formula  symmetry  case  theory  E_form [eV]
CuSbS2 (copper antimony disulphide)  P-1  neutral sulfur vacancy (V_S) (3-fold site), 32-atom cell, from the pure elements  PET-MAD-S 1.6 (machine-learned potential)  2.2
Mn2RhSe4  P1  neutral Se vacancy (next to 4 Mn and 1 Rh), 35-atom cell, from the pure elements  r²SCAN  1.5
Mg2MoPd9  P4/mmm  neutral palladium vacancy (V_Pd) (site 3 of 4), 48-atom cell, from the pure elements  r2SCAN+rVV10  1.6
Co2CuAl2  I4/mmm  neutral cobalt-on-aluminum antisite defect (Co_Al), 25-atom cell, from the pure elements  GGA-PBEsol  0.9